SbSO in No. 139
functional: DFT (LDA)
density of electronic states g(E) within roughly 0.2 eV on either side of the Fermi level: 0.110 states/eV per atom

ZrNi2Ga, (110) film, approximately 8 Å thick, with In on the outermost Ga sites
functional: hybrid DFT (HSE06)
density of electronic states g(E) within roughly 0.2 eV on either side of the Fermi level: 0.395 states/eV per atom

LiCdAs in No. 166
functional: rev-vdW-DF2
density of electronic states g(E) within roughly 0.2 eV on either side of the Fermi level: 0.065 states/eV per atom

Sn2SSeTe2 in No. 156
functional: rMS-RPBEl
density of electronic states g(E) within roughly 0.2 eV on either side of the Fermi level: 0.379 states/eV per atom

Al2TaC3 in No. 164, biaxial ε_∥ = -1%, (10-10) plane
functional: DFT (r2SCAN)
density of electronic states g(E) within roughly 0.2 eV on either side of the Fermi level: 0.280 states/eV per atom
strain energy E_s: 3.056 meV atom⁻¹
average in-plane stress (tensile positive): -4.923 GPa

YAg2Si2 in No. 139
functional: DFT-PBEsol
density of electronic states g(E) within roughly 0.2 eV on either side of the Fermi level: 0.208 states/eV per atom
isotropic shear modulus μ (Hill approximation): 57.83 GPa
isotropic Young's modulus in the Voigt–Reuss–Hill (VRH) scheme: 148.2 GPa
second-order elastic constant C11: 171.3 GPa
second-order elastic constant C12: 71.83 GPa
second-order elastic constant C13: 85.39 GPa

Au8Ga3Sn2 in C2/m, (100) surface, 6.7 Å film
functional: hybrid DFT (HSE06)
remark: doubtful
density of electronic states g(E) within roughly 0.2 eV on either side of the Fermi level: 0.328 states/eV per atom

CrB-type niobium monoboride in No. 63, +1% uniaxial strain parallel to [100]
functional: DFT-PBEsol
density of electronic states g(E) within roughly 0.2 eV on either side of the Fermi level: 0.240 states/eV per atom
average electron speed at the Fermi level: 5.884 10⁵ m/s
strain energy E_s: 1.458 meV atom⁻¹
longitudinal stress in uniaxial tension (+) or compression (−): 4.165 GPa